compound & space group & method & result \\
\hline
CaLa2SnO6 & R3 & MACE-MPA-0 (machine-learned potential) & unit cell volume (hexagonal axes, 30 atoms) 456.5 Å³ \\
Ag3CuAl2 & P3m1 & PET-OMAD-S (machine-learned potential) & cell volume 93.70 Å³; number of formula units Z 1 \\
Ba4Bi3 & I-43d & r2SCAN+rVV10 & cell volume V (Z = 4) 1189 Å³ \\
Ba2LuH3O2 & Cccm & r²SCAN & cell volume (Z = 4) 529.9 Å³ \\